Computed values

monoclinic MnNbVSe4 in Cm, No. 8 was studied in r2SCAN meta-GGA, where its net moment per formula unit equals 0.00 μB.
TlHgUBr6 in P-31c was studied in r2SCAN+U, where its net magnetic moment equals 0.00 μB/formula unit.
monoclinic ZrTeO5 in C2/c, No. 15 was studied in r2SCAN meta-GGA, where its net magnetic moment equals 0.00 μB per formula unit.
orthorhombic TiTaO4 in Pmn2_1, No. 31 was studied in DFT (PBE), where its net moment per formula unit equals 0.50 μB.
CrO in P42/mmc was studied in PBEsol0, where its magnetic moment equals 0.00 μB per formula unit.
Within r2SCAN+rVV10, rhombohedral K3Rh9In3Sn8 in R-3m, No. 166 (remark: the magnetic order is undecided) is found to have a net magnetic moment of 0.77 μB per formula unit.
Within r2SCAN meta-GGA, Hf5Zr4C in P-3m1 is found to have a net moment of 0.00 μB/formula unit.
tetragonal NaTbO2 in I4_1/amd, No. 141 was studied in HSE06 hybrid DFT (remark: 4f moments left out), where its net moment per formula unit equals 0.00 μB.
Within rVV10, monoclinic MnGeS4 in C2/m, No. 12 (remark: other calculations of this phase find no net moment) is found to have a total spin moment of 2.78 μB per formula unit.
Within r2SCAN+D4, trigonal SiAs4Te7 in P-3m1, No. 164 is found to have a net moment of 0.00 μB/formula unit.
orthorhombic TaV2CAs in Cmcm, No. 63 was studied in r2SCAN meta-GGA, where its total magnetic moment per formula unit equals 0.00 μB.
Within r2SCAN+rVV10, monoclinic Sc5AsS4 in C2/m, No. 12 is found to have a total magnetic moment per formula unit of 0.00 μ_B.
Within r2SCAN meta-GGA, monoclinic LiCu3Ti2O6 in C2/m, No. 12 is found to have a total magnetic moment per formula unit of 0.00 μB.
Within DFT (PBE), Li2ReN3 in Imm2 is found to have a net moment of 0.00 μB/formula unit.
Within WC, cubic CaCe2O4 in Fd-3m, No. 227 (remark: another spin order may be lower) is found to have a magnetic moment of 2.00 μB/formula unit.
Within r2SCAN meta-GGA, orthorhombic NaTaTeO6 in Imma, No. 74 is found to have a magnetic moment of 0.00 μB/formula unit.
Within HSE06 hybrid DFT, rutile-type zirconia is found to have a total moment μ_tot of 0.00 μB per formula unit.
monoclinic BSO4F in Cc, No. 9 was studied in DFT (PBE), where its net magnetic moment equals 0.00 μB/formula unit.
tetragonal AsIO4 in P4/n, No. 85 was studied in r2SCAN+D4, where its magnetic moment equals 0.00 μB per formula unit.
ZrTiNi6 in P63/mmc was studied in r2SCAN meta-GGA, where its net magnetic moment equals 0.00 μB per formula unit.
monoclinic K4RuIrO6 in C2, No. 5 was studied in r2SCAN meta-GGA (remark: another spin order may be lower), where its total moment μ_tot equals 3.03 μB per formula unit.
monoclinic K2Ni(CO3)2 in C2/m, No. 12 was studied in DFT (PBE), where its total spin moment equals 0.00 μB/formula unit.
Within r2SCAN meta-GGA, monoclinic AuSbO3 in C2/m, No. 12 is found to have a magnetic moment of 0.00 μB per formula unit.
Within r2SCAN+rVV10, Ni2TeS3 in P4332 is found to have a magnetic moment per formula unit of 0.00 μB.